Compound	Functional	Remark	Result
W₆₇P₅N₂₈ glass (at.%)	r2SCAN meta-GGA	a learned potential made the glass; this method failed its lab check	total thermal conductivity at 600 K 7.72 W/m·K
amorphous Ca54Ti21Zr18Ni7	r2SCAN meta-GGA	a learned potential made the glass; the alloy has partly unmixed; this method failed its lab check	total thermal conductivity at 100 K 1.88 W/m·K; total thermal conductivity at 150 K 2.68 W/m·K; total thermal conductivity at 200 K 3.47 W/m·K; total thermal conductivity at 250 K 4.25 W/m·K; total thermal conductivity at 400 K 6.59 W/m·K; total thermal conductivity at 500 K 8.13 W/m·K
amorphous Mo77Si23	r2SCAN meta-GGA	a learned potential made the glass; this method failed its lab check	total thermal conductivity at 100 K 2.26 W/m·K; total thermal conductivity at 150 K 3.24 W/m·K; total thermal conductivity at 200 K 4.18 W/m·K; total thermal conductivity at 250 K 5.11 W/m·K; total thermal conductivity at 400 K 7.90 W/m·K; total thermal conductivity at 500 K 9.78 W/m·K
W₅₆Pd₅N₃₉ glass (at.%)	r2SCAN meta-GGA	a learned potential made the glass; this method failed its lab check	total thermal conductivity at 100 K 1.35 W/m·K; total thermal conductivity at 150 K 1.89 W/m·K; total thermal conductivity at 200 K 2.41 W/m·K; total thermal conductivity at 250 K 2.91 W/m·K; total thermal conductivity at 400 K 4.39 W/m·K; total thermal conductivity at 500 K 5.42 W/m·K